According to r²SCAN, Mg7In4Sn (P-3m1) has a resistivity times mean free path along worst axis of 18.9 ×10⁻¹⁶ Ω m².
According to TPSS, Pd₃In intermetallic (Pm3̄m, no. 221) (+2% [001] uniaxial strain, lateral dimensions fixed) has a computed band gap of 0.0 eV.
At the r2SCAN+rVV10 level, the cesium potassium uranium sulfide CsKUS₃ (C2/c, no. 15) shows a computed band gap of 0.7 eV.
According to HSEsol, Al₂InP₂As (I4̄m2, no. 119) (-3.6% [110] uniaxial strain, lateral dimensions fixed) has a computed band gap of 1.8 eV.
At the r2SCAN+rVV10 level, RbBePaSe4 (P21/m) shows a nearest neighbours (Be–Se) of 2.20 Å, a nearest neighbours (Pa–Se) of 2.74 Å and a nearest neighbours (Rb–Se) of 3.30 Å.
At the r2SCAN+rVV10 level, the plutonium iodide PuI₃ (R3̄, no. 148) shows a cohesive energy of 3.42 eV/atom, a density of 5.84 g/cm³ and a formation energy with spin-orbit coupling of -1.367 eV/atom. In experiments on PuI3 (Cmcm), the formation enthalpy is -133 kcal/mol (298 K). In experiments on PuI3 (orthorhombic, Cmcm), the density is 6.92 g/cm³ (293 K).
According to HSE, Mn on Si's site in alpha-Si3N4 (P31c) (site 6c at 0.08 0.51 0) (remark: further charges may be stable) has a transition level above valence band (+1/0) of 0.82 eV, a transition level below conduction band (+1/0) of 5.32 eV, a transition level above valence band (0/-1) of 1.84 eV, a transition level below conduction band (0/-1) of 4.29 eV, a transition level above valence band (-1/-2) of 3.29 eV and a transition level below conduction band (-1/-2) of 2.85 eV.
According to r2SCAN+rVV10, an I4₁/amd Sn(100)/Im3̄m Fe(100) junction, lattice match 4 has a work of separation of 2.51 J/m², a shortest distance across of 2.60 Å and a contact potential of 0.342 eV.
According to r2SCAN + SOC, electrons in SeS2 (P1) has a highest power factor over relaxation time (with a coefficient of at least 100 microvolt per K, 300 K) of 6.1 ×10¹⁰ W/(m K² s).
At the optB86b-vdW level, Mo2C (Pnma) shows a density of states within about 0.4 eV of the Fermi level of 0.517 states/eV per atom.
At the HSE06 + SOC level, n-type conduction in yttrium aluminum oxide Y₄Al₄O₁₁ (Pm, no. 6) shows a highest power factor over relaxation time (300 K) of 7.0 ×10¹⁰ W/(m K² s), a highest power factor over relaxation time (600 K) of 14 ×10¹⁰ W/(m K² s) and a highest power factor over relaxation time (900 K) of 19 ×10¹⁰ W/(m K² s).
At the r²SCAN level, a small electron polaron in Ag₂SiO₃ (P2₁2₁2₁, no. 19) (remark: no self-trapped carrier was found) shows a trapping energy of 0.00 eV.
At the r2SCAN+rVV10 shifted to the HSE06 gap level, the cesium niobium chloride CsNbCl₆ (C2/c, no. 15) shows an onset of direct absorption at 1 per μm of 3.48 eV, a computed onset above band gap of 0.08 eV, an onset of direct absorption at 10 per μm of 3.56 eV, a direct absorption at 589 nm of 0.00 per μm and an efficiency of an ideal solar cell 0.5 μm thick by direct absorption of 1.4 %.
According to r²SCAN, the sodium strontium cerium oxide Na₂Sr₃CeO₆ (C2/m, no. 12) has a mean Bader charge (Na) of 0.86 e, a mean Bader charge (Sr) of 1.53 e, a mean Bader charge (Ce) of 2.26 e and a mean Bader charge (O) of -1.43 e.
According to r²SCAN, CuYOTe (P4/nmm, no. 129) (remark: without LO-TO splitting) has a highest zone-center phonon frequency of 490 cm-1.
According to r²SCAN, the sodium cerium rhodium hydride NaCeRhH₆ (F4̄3m, no. 216) has a states at the Fermi level per eV per atom of its element (Ce 5d) of 0.50, a states at the Fermi level per eV per atom of its element (Ce 4f) of 1.25, a states at the Fermi level per eV per atom of its element (Rh 4d) of 0.44 and a states at the Fermi level per eV per atom of its element (H 1s) of 0.046.
At the r²SCAN level, Mg₅TiIr₆ intermetallic (Immm, no. 71) shows an interband ε2 (0.5 eV) of 121, an interband ε2 (0.75 eV) of 39, an interband ε2 (1 eV) of 20, an interband ε2 (1.25 eV) of 11, an interband ε2 (1.5 eV) of 8.5 and an interband ε2 (2 eV) of 16.
According to r²SCAN, CaTi(BO3)2 (R-3) has a volume of 10 Å³/atom.
According to rev-vdW-DF2, the hafnium titanium sulfide Hf₂TiS₆ (P3̄m1, no. 164) (+2% equibiaxial strain in (0001), other strain components zero) has a computed smallest direct gap of 0.588 eV.
At the r2SCAN+rVV10 level, a P6₃/mmc Ho(0001)/Fm3̄m YB₁₂(111) junction shows a work of separation of 4.58 J/m², a shortest distance across of 2.35 Å and a contact potential of -1.73 eV.
According to HSE, MoW₃Te₄Se₄ (P3m1, no. 156) has a computed band gap of 0.6 eV.
According to r²SCAN, Ta₂CoNi₆ intermetallic (C2/m, no. 12) has a nearest neighbours (Ni–Ni) of 2.48 Å, a nearest neighbours (Ta–Co) of 2.49 Å and a nearest neighbours (Ta–Ni) of 2.51 Å.
At the r²SCAN level, Pt₃Zn₂Ga intermetallic (P3̄m1, no. 164) shows an interband ε2 (0.5 eV) of 32, an interband ε2 (0.75 eV) of 11, an interband ε2 (1 eV) of 6.7, an interband ε2 (1.25 eV) of 6.0, an interband ε2 (1.5 eV) of 6.6 and an interband ε2 (2 eV) of 7.5.
At the r2SCAN+rVV10 level, ZrH₂I₂Br₂ (C2/m, no. 12) shows an energy above hull of 47 meV/atom, a cohesive energy of 3.26 eV/atom, a density of 4.23 g/cm³ and a formation energy with spin-orbit coupling of -0.891 eV/atom.